According to r2SCAN meta-GGA, the La-Sn compound La7Sn [Fm-3m] has an ε2 at 3 eV excluding the intraband (Drude) term of 9.1 and an ε2 at 5 eV excluding the intraband (Drude) term of 6.8.

At the r2SCAN meta-GGA level, AlGe [P-1] shows an ε2 at 0.5 eV excluding the intraband (Drude) term of 6.2, an ε2 at 0.75 eV excluding the intraband (Drude) term of 12, an ε2 at 1 eV excluding the intraband (Drude) term of 15, an ε2 at 1.25 eV excluding the intraband (Drude) term of 15, an ε2 at 1.5 eV excluding the intraband (Drude) term of 21 and an ε2 at 2 eV excluding the intraband (Drude) term of 30.

At the r2SCAN meta-GGA level, the Hf-Au-Ga compound Hf6AuGa [Pm-3] shows an ε2 at 3 eV excluding the intraband (Drude) term of 11 and an ε2 at 5 eV excluding the intraband (Drude) term of 7.8.

At the r2SCAN meta-GGA level, the Ti-Au-Zn compound Ti2Au3Zn3 [R3m] shows an ε2 at 3 eV excluding the intraband (Drude) term of 20 and an ε2 at 5 eV excluding the intraband (Drude) term of 13.